| crystal | space group | case | theory | remark | result | measured |
|---|---|---|---|---|---|---|
| BaLaCuRuO6 | P1, triclinic | - | r2SCAN meta-GGA | - | formation energy -2.16 eV/atom | - |
| amorphous SiO2 | - | interstitial Br, mean over sites, Fermi level at the valence band's top, against solid Br2 | r2SCAN meta-GGA | the same calculation in HSE06 failed its lab check; a learned potential made the glass | formation energy (charge +1) 0.32 eV; formation energy (charge 0) 1.15 eV; formation energy (charge -1) 4.20 eV | - |
| Cu2MgO4 | Fd-3m, cubic | - | r2SCAN meta-GGA | - | electrons per atom (filled shells, Cu 3d) 8.9; band centre from the valence band top (filled shells, Cu 3d) -3.58 eV; electrons per atom (filled shells, O 2p) 5.2; band centre from the valence band top (filled shells, O 2p) -3.04 eV | - |
| R-3 ZnSnF6(01-12) on F-43m SiC(110) | - | - | r2SCAN+rVV10 | - | work of separation 1.71 J/m²; shortest distance across 1.65 Å; interface dipole 0.23 eV | - |
| Nb8AsP7 | Cmm2 | at 3 GPa | r2SCAN meta-GGA | - | lattice constant a 6.673 Å; lattice constant b 6.694 Å; lattice constant c 11.40 Å; density 6.748 g/cm³; mean distance to the nearest neighbour 2.530 Å; shortest distance from P to its first shell of neighbours 2.523 Å | - |
| Li3AgGe | Cmcm, orthorhombic | - | r2SCAN+rVV10 | - | bulk modulus 47 GPa | - |
| sodalite-type Sr4Al6WO16 | I-43m, cubic | - | r2SCAN meta-GGA | - | shear modulus 45 GPa; Young's modulus 116 GPa | - |
| TiVO4 | C2/m, monoclinic | - | r2SCAN+U | - | energy above hull 5 meV/atom; density 3.84 g/cm³ | - |
| AgBiOTe | P4/nmm, tetragonal | +2.25% shear strain between [001] and [110] | DFT (PBEsol) | - | energy relative to the unstrained cell 1.137 meV/atom; shear stress 0.796 GPa; density of states within about 0.2 eV of the Fermi level 0.056 states/eV per atom | - |
| Gd2CoGa8 | P4/mmm, tetragonal | - | r2SCAN meta-GGA | - | states at the Fermi level 0.35 per eV per atom | - |
| LaSiP3 | P2_1/c, monoclinic | lanthanum vacancy (V_La), in the growth that favours it most | r2SCAN with HSE06 band edges | - | formation energy with Fermi level at valence band top (charge -3) 5.17 eV | - |
| La2PbTiO6 | R3, rhombohedral | - | r2SCAN meta-GGA | - | onset of strong absorption (10 per μm) 2.959 eV; reflectance at 589 nm 18.36 %; refractive index at 589 nm 2.499; extinction coefficient at 589 nm 0.000; refractive index at 193 nm 2.237; extinction coefficient at 193 nm 1.399 | - |
| SrCr10O15 | Cmce, orthorhombic | - | r2SCAN+U | - | bulk over shear modulus 2.04; longitudinal sound speed 7.46 km/s; transverse sound speed 4.06 km/s; mean sound speed 4.53 km/s; Debye temperature 616 K; minimum lattice thermal conductivity 1.8 W/(m K) | - |
| Pt4Pd6LiCu | I4/mmm | - | r2SCAN meta-GGA | - | volume 14.4 Å³/atom | - |
| Ce2NiO2Se2 | P-4m2, tetragonal | - | r2SCAN meta-GGA | - | states at the Fermi level 0.76 per eV per atom | - |
| KBiSe2 | R3m, rhombohedral | at 1.5 GPa | r2SCAN meta-GGA | without LO-TO splitting | highest zone-center phonon frequency 166 cm-1 | - |
| CsPu3O9 | P-1, triclinic | - | r2SCAN+U | - | electrons per atom (filled shells, O 2p) 4.4; band centre from the valence band top (filled shells, O 2p) -3.02 eV | - |
| C10H8AgN3O2 | P2/c, monoclinic | - | r2SCAN+SOC | The undoped crystal's own electrons and holes change the coefficient by 10 μV/K or more up to 10¹⁹ per cm³ at 900 K, and the second set's often at heavier doping and lower temperature too. Those values hang on the gap, and on giving electrons and holes the same relaxation time. r2SCAN usually makes a gap too narrow. HSE06 gives these bands a gap of 2.16 eV | undoped Seebeck coefficient (best conducting, 600 K) 750 μV/K; undoped Seebeck coefficient (best conducting, 900 K) 570 μV/K; undoped Seebeck coefficient (second, 600 K) -823 μV/K; undoped Seebeck coefficient (third, 600 K) -943 μV/K; undoped Seebeck coefficient (third, 900 K) -710 μV/K | - |
| KCu2PS4 | Pbcm | no spin | r2SCAN meta-GGA | - | density 2.90 g/cm³; cohesive energy 3.57 eV/atom | - |
| Sc3N2 | R-3m, rhombohedral | - | r2SCAN meta-GGA | - | interband ε2 (3 eV) 4.6; interband ε2 (5 eV) 7.0 | - |
| NH4V(NH3)O(PO4) | P2_1, monoclinic | - | r2SCAN+U+rVV10 | - | energy above hull 0.0 meV/atom; density 2.40 g/cm³ | - |
| InGaZnO4 | - | diffusion of interstitial nitrogen, ordered crystalline, triply positive | CCSD(T) embedded in RPA+ | this method missed its lab check | migration barrier (along [0 1 0]) 0.99 eV | - |
| ZnVO3 | P-1 | - | r2SCAN+U | - | electrons per atom (filled shells, Zn 3d) 9.9; band centre from the valence band top (filled shells, Zn 3d) -5.76 eV; electrons per atom (filled shells, V 3d) 2.9; band centre from the valence band top (filled shells, V 3d) -3.51 eV; electrons per atom (filled shells, O 2p) 5.0; band centre from the valence band top (filled shells, O 2p) -4.01 eV | - |
| AgZrO(AsO4) | C2/c | - | r2SCAN meta-GGA | has imaginary modes | static dielectric constant 19.6 | - |
| CaLa2Zn8 | Immm | - | r2SCAN meta-GGA | - | resistivity times mean free path along worst axis 28.6 ×10⁻¹⁶ Ω m² | - |
| ordered Sc0.5Ga0.5N | P-3m1, trigonal | - | M05 | - | calculated smallest direct gap 2.814 eV; median energy of the optical transitions 7.717 eV | - |
| perovskite CeScO3 | - | - | HSE06 hybrid DFT | - | calculated least direct gap 3.63 eV | band gap 2.91 eV |
| a-Si0.68Mg0.32O0.7N0.65 | - | - | r2SCAN meta-GGA | a learned potential made the glass | static dielectric constant 8.572 | - |
| Ni2CoAl | F-43m, cubic | - | r2SCAN meta-GGA | - | mean Bader charge (Ni) -0.60 e; mean Bader charge (Co) -0.70 e; mean Bader charge (Al) 1.90 e | - |
| TaBSe | R-3m, rhombohedral | - | r2SCAN+rVV10 | - | electrons per atom (filled shells, Ta 5d) 4.0; electrons per atom (filled shells, B 2p) 2.5; electrons per atom (filled shells, Se 4p) 4.2; band centre from the Fermi level (filled shells, Se 4p) -3.69 eV | - |
| ZrNbO4F | P222_1, orthorhombic | - | HSE06 hybrid DFT | - | calculated band gap 4.69 eV | - |
| P63/mmc Ti(0001) on F-43m GaSb(111)B, fit 3 | - | - | r2SCAN+rVV10 | - | shortest distance across 2.72 Å; interface dipole -0.394 eV | - |